First-principles data

formula, symmetry, functional, result
delafossite cuprous aluminate, R-3m, PET-OMat-S+D3(BJ) (machine-learned potential), unit cell volume (hexagonal axes) 119.3 Å³; number of atoms in the cell 12; volume per atom 9.941 Å³
C6MoTa5, C2/m, PBEsol, unit cell volume 260.2 Å³; number of formula units Z 2
fcc nickel, -, r²SCAN+D3, unit cell volume 41.44 Å³; number of atoms in the cell 4
magnesium orthovanadate, Cmce, PET-OMat-S (machine-learned potential), unit cell volume 599.4 Å³; number of atoms in the cell 52
Cu5SiSn, P4/mmm, r2SCAN, unit cell volume 97.29 Å³; number of atoms in the cell 7
InS3Sb, C2/m, r²SCAN+D3(BJ), unit cell volume 486.6 Å³; number of atoms in the cell 20; volume per atom 24.33 Å³
NaLi2Bi, R3m, r2SCAN, "unit cell volume (hexagonal axes, 12 atoms) 314.0 Å³; volume per atom 26.17 Å³"
Sn8SSe5Te2, Pm, optB88-vdW, unit cell volume 494.2 Å³; number of formula units Z 1
AuNa8O16Sc7, C2/m, r2SCAN, unit cell volume (64 atoms) 759.7 Å³
GeO8SiSn2, R3m, r2SCAN, unit cell volume (hexagonal axes) 841.6 Å³; number of formula units Z 3; volume per atom 23.38 Å³
ordered Sn0.5Si0.5O2, P2, rigid-ion Morse (force field), unit cell volume 265.7 Å³; number of atoms in the cell 18
orthorhombic nickel germanide, -, PET-MAD-S 1.6 (machine-learned potential), unit cell volume 106.4 Å³; number of atoms in the cell 8
Cu2GeMg5, I4/mcm, r2SCAN, unit cell volume 588.5 Å³; number of atoms in the cell 32
Mn3Ge5, P-4n2, r2SCAN, unit cell volume 481.6 Å³; number of atoms in the cell 32
SrO, P4/nmm, r²SCAN+rVV10, unit cell volume (4 atoms) 65.00 Å³
LaAlO3, Imma, HSE06, unit cell volume 216.5 Å³; number of atoms in the cell 20; volume per atom 10.82 Å³